According to DFT (PBE), vacancy-ordered double perovskite SnRb2Br6 (space group Fm-3m, #225) has a unit cell volume (Z = 4) of 1331 Å³.